Ta2Mo2CN in #164 was studied in r2SCAN+SOC, where its volume of the unit cell equals 78.31 Å³ and its number of atoms in the cell equals 6.
Within PET-OMat-S (machine-learned potential), Ti3Ru3GeSi2 in #189 is found to have a volume of the unit cell of 132.8 Å³ and a number of atoms in the cell of 9.
Within r2SCAN+rVV10, Ba6N2Te3 in R-3c is found to have a volume of the unit cell (hexagonal axes) of 2229 Å³, a number of atoms in the cell of 66 and a volume per atom of 33.77 Å³.
Ta5NbO15 in #1 was studied in PBEsol, where its volume of the unit cell equals 266.9 Å³ and its number of atoms in the cell equals 21.